{"formula": "TiCo2P2", "sg": "P-3m1", "xc": "HSE06", "unit cell volume (5 atoms) [Å³]": 62.47}
{"formula": "Ru3Be", "sg": "Cmcm", "xc": "r2SCAN", "unit cell volume [Å³]": 192.3, "number of atoms in the cell": 16}
{"formula": "NaLiTaNbO6", "sg": "R3", "xc": "PBEsol", "cell volume V (hexagonal axes) [Å³]": 358.4, "number of formula units Z": 3}
{"formula": "CsScNb2O7", "sg": "P4/mmm", "xc": "PBEsol", "volume of the unit cell (11 atoms) [Å³]": 162.4}
{"formula": "erbium disilicide", "sg": "P6/mmm", "xc": "MS2", "volume of the unit cell [Å³]": 53.97, "number of formula units Z": 1, "volume per atom [Å³]": 17.99}
{"formula": "SnGeTe2", "sg": "Pm", "xc": "PBEsol", "volume of the conventional unit cell (4 atoms) [Å³]": 116.1}
{"formula": "BeZnTe2", "sg": "P-4m2", "xc": "MS0", "volume of the conventional unit cell [Å³]": 100.8, "number of formula units Z": 1}
{"formula": "monoclinic aluminium niobate", "sg": "C2/m", "xc": "PET-MAD-S 1.6+D3(BJ) (machine-learned potential)", "conventional cell volume [Å³]": 280.3, "number of atoms in the cell": 24}
{"formula": "Na6Li2Ni5O10", "sg": "Cm", "xc": "PBE+U", "unit-cell volume (46 atoms) [Å³]": 575.5}
{"formula": "MoAl", "sg": "Cmcm", "xc": "revTPSS", "unit cell volume (Z = 4) [Å³]": 120.3}
{"formula": "C8H3F2NO", "sg": "P2_12_12_1", "xc": "r²SCAN+rVV10", "unit cell volume [Å³]": 635.4, "number of formula units Z": 4, "volume per atom [Å³]": 10.59}
{"formula": "Sc2SnSe5", "sg": "P-1", "xc": "r²SCAN+D3(BJ)", "volume of the unit cell (8 atoms) [Å³]": 204.5}
{"formula": "Sb2AlAs3", "sg": "P3m1", "xc": "PBEsol", "unit cell volume [Å³]": 175.0, "number of atoms in the cell": 6}
{"formula": "ThMn2Ge2", "sg": "I4/mmm", "xc": "r2SCAN", "unit cell volume [Å³]": 188.6, "number of atoms in the cell": 10}
{"formula": "Mg4Nb2O9", "sg": "P-3c1", "xc": "r²SCANh", "unit cell volume [Å³]": 320.4, "number of atoms in the cell": 30}
{"formula": "LaPdGa2Si", "sg": "Imm2", "xc": "PET-MAD-S 1.6 (machine-learned potential)", "cell volume V [Å³]": 188.1, "number of atoms in the cell": 10, "volume per atom [Å³]": 18.81}
{"formula": "Cu15ZnB16PSe31", "sg": "P1", "xc": "r²SCANh", "cell volume V (Z = 1) [Å³]": 1078}
{"formula": "ZnO", "sg": "P42/mnm", "xc": "PET-OMAD-S (machine-learned potential)", "unit cell volume (8 atoms) [Å³]": 98.79}
{"formula": "Au2CdSiTe4", "sg": "I-42m", "xc": "vdW-DF-C09", "conventional cell volume [Å³]": 490.3, "number of atoms in the cell": 16}
{"formula": "GaAl4P3As2", "sg": "R3m", "xc": "PET-OMAD-S (machine-learned potential)", "conventional cell volume (hexagonal axes, 30 atoms) [Å³]": 640.8}
{"formula": "CSi7", "sg": "R3", "xc": "r2SCAN", "volume of the unit cell (hexagonal axes) [Å³]": 381.3, "number of atoms in the cell": 24, "volume per atom [Å³]": 15.89}
{"formula": "L12 Ni3Sn", "sg": "Pm-3m", "xc": "PBEsol", "volume of the unit cell [Å³]": 49.74, "number of formula units Z": 1}
{"formula": "Fe2NiZnN", "sg": "Cmmm", "xc": "r2SCAN", "unit cell volume [Å³]": 108.8, "number of formula units Z": 2}
{"formula": "C15H12O5", "sg": "P-1", "xc": "r²SCAN+rVV10", "cell volume (Z = 2) [Å³]": 575.4, "volume per atom [Å³]": 8.990}
{"formula": "HfTiSn2O8", "sg": "Imm2", "xc": "RPBE", "unit cell volume [Å³]": 302.9, "number of atoms in the cell": 24}
{"formula": "Cs3K2AgSb2", "sg": "R-3m", "xc": "SevenNet-l3i5 (machine-learned potential)", "volume of the unit cell (hexagonal axes, Z = 3) [Å³]": 1046}
{"formula": "TiB4", "sg": "C2/m", "xc": "r2SCAN", "volume of the conventional unit cell (Z = 4) [Å³]": 163.0, "volume per atom [Å³]": 8.150}
{"formula": "Gd2MnNi2", "sg": "Immm", "xc": "r2SCAN", "volume of the conventional unit cell [Å³]": 190.7, "number of atoms in the cell": 10}
{"formula": "orthorhombic BeSiN2", "sg": "Pna21", "xc": "HSE06", "cell volume V (Z = 4) [Å³]": 132.5}
{"formula": "Mg5In3", "sg": "Fmmm", "xc": "r²SCAN+rVV10", "volume of the conventional unit cell [Å³]": 713.6, "number of formula units Z": 4}
{"formula": "Ca2IrInN", "sg": "P4/mmm", "xc": "MACE-MPA-0 (machine-learned potential)", "volume of the conventional unit cell (Z = 1) [Å³]": 103.8}
{"formula": "BiSbV2O8", "sg": "Imm2", "xc": "PBE+U", "unit cell volume [Å³]": 297.4, "number of formula units Z": 2}